First-principles data

Task: estimate the r2SCAN+rVV10 result for K2SnAs2S6 (P-3).
Answer: mean onsite force constant of the potassium atoms 30 N/m, mean onsite force constant of the tin atoms 171 N/m, mean onsite force constant of the arsenic atoms 196 N/m and mean onsite force constant of the sulfur atoms 119 N/m

Q: What does HSE06 + spin-orbit coupling give for holes in Ba4HfTi3O12 (I4mm)?
A: The Seebeck coefficient S at T = 900 K and doping concentration 1e+18 cm⁻³ is 790 uV/K, the Seebeck coefficient S at T = 900 K and doping concentration 1e+19 cm⁻³ is 591 uV/K, the Seebeck coefficient S at T = 900 K and doping concentration 1e+20 cm⁻³ is 394 uV/K and the Seebeck coefficient S at T = 900 K and doping concentration 1e+21 cm⁻³ is 207 uV/K.

Q: What does DFT-HSE06 give for ordered Hf0.75Zr0.25O2 (No. 2)?
A: The calculated bandgap is 5.51 eV.

Q: What does r2SCAN+rVV10 give for Hg4AsI5 (No. 64)?
A: The principal component of the electric field gradient at the arsenic site is -0.43 ×10²¹ V/m², the EFG asymmetry parameter η at the As site is 0.12, the magnitude of the As quadrupole coupling constant is 3.20 MHz and the max. NQR freq. (As) is 1.60 MHz.

Task: estimate the DFT-r2SCAN result for FeCo2 (No. 139).
Answer: volume-normalized absorption cross section of a small nanosphere in water (400–700 nm) 13 μm²/μm³ and volume-normalized absorption cross section of a small nanosphere in water (700–1350 nm) 4.8 μm²/μm³

Task: estimate the DFT-r2SCAN result for LuAgPb (No. 189).
Answer: ħω_p (intraband, unscreened) 1.67 eV, minimum principal-axis bare plasma energy ħω_p,min 1.36 eV, lowest plasmon excitation energy 13.26 eV, solar absorptance of an opaque sample 47 %, visible transmittance T_vis at a film thickness of 10 nm 18 % and width of the hyperbolic region 0.00 eV

Q: What does DFT-r2SCAN give for In7Sn4Bi (C2/m)?
A: The interband part of Im ε(ω) at a photon energy of 3 eV is 6.7 and the interband part of Im ε(ω) at a photon energy of 5 eV is 2.4.

Q: What does DFT-r2SCAN give for Sr2AgAu2 (No. 71)?
A: The intraband plasma frequency is 4.49 eV, the vF,rms is 6.86 ×10⁵ m/s, the ρ0λ product is 18.1 ×10⁻¹⁶ Ω m², the minimum plasma frequency is 3.58 eV, the Drude plasma energy (maximum over directions) is 5.44 eV and the product of resistivity and electron mean free path along the most favourable axis is 12.5 ×10⁻¹⁶ Ω m².